[GAM] orthorhombic La3SbO7 in Cmcm, #63, H(i)^{0} center, 44-atom host supercell, chemical potentials taken from the elemental phases (remark: doubtful: it includes the strain energy of another functional's geometry): defect formation energy = 1.61 eV
[r2SCAN+D3(BJ)] tetragonal BaAgGa6 in P4/mmm, #123, N(i)^{0} center, 32-atom host supercell, chemical potentials taken from the elemental phases (remark: doubtful: it includes the strain energy of another functional's geometry): defect formation energy = 0.15 eV
[BEEF-vdW] IrNi5 in P-62m, neutral Ni vacancy (next to 3 Ir and 9 Ni), 36-atom cell, Ir-rich (remark: doubtful: it includes the strain energy of another functional's geometry): defect formation energy = 1.30 eV
[SevenNet-0 (machine-learned potential)] hexagonal MoNi7 in P-6m2, #187, V(Ni)^{0} center (site 1 of 3), Mo-rich case, periodic cell with 24 atoms: defect formation energy = 1.21 eV
[r2SCAN+D3(BJ)] monoclinic Hf2Se3Te in P2/m, #10, Te(Se)^{0} center (site 3 of 3), 24-atom host supercell, chemical potentials taken from the elemental phases: defect formation energy = 0.91 eV
[DFT (PBEsol)] rhombohedral AuSn2Sb in R-3m, #166, H(i)^{0} center, 28-atom host supercell, chemical potentials taken from the elemental phases: defect formation energy = 0.72 eV
[r2SCAN+rVV10] monoclinic In5As3S3 in Pm, #6, V(As)^{0} center (site 2 of 2), 33-atom host supercell, chemical potentials taken from the elemental phases: defect formation energy = 2.67 eV
[SOGGA] rhombohedral SnGe in R3m, #160, Ge(i)^{0} center, Sn-rich case, periodic cell with 32 atoms (remark: doubtful: it includes the strain energy of another functional's geometry): defect formation energy = 1.72 eV
[DFT (r2SCAN)] orthorhombic Ga4NAs3 in Amm2, #38, V(Ga)^{0} center (next to 2 N), 32-atom host supercell, chemical potentials taken from the elemental phases: defect formation energy = 1.78 eV
[DFT (r2SCAN)] orthorhombic silver aluminum oxide, V(O)^{0} center, under oxygen-rich conditions: defect formation energy = 4.54 eV
[DFT (r2SCAN)] trigonal Ni2AuInSb in P3m1, #156, V(Sb)^{0} center, 45-atom host supercell, chemical potentials taken from the elemental phases: defect formation energy = 2.16 eV
[r2SCAN+rVV10] alpha-vanadia in Pmmn, #59, v(O)^{0} center, Wyckoff 4e, x = 0.25, y = 0.1, z = 0.49, oxygen-rich growth conditions: defect formation energy = 2.06 eV